## Sm3Co4Ge13 [Pm-3n, cubic]
r2SCAN results
states at the Fermi level per eV per atom of its element (Sm 5d): 0.28
states at the Fermi level per eV per atom of its element (Co 3d): 0.38
states at the Fermi level per eV per atom of its element (Ge 4s): 0.037
states at the Fermi level per eV per atom of its element (Ge 4p): 0.20

## VAu8 [I4/mmm, tetragonal]
r2SCAN results
states at the Fermi level per eV per atom of its element (V 3d): 1.67
states at the Fermi level per eV per atom of its element (Au 5d): 0.13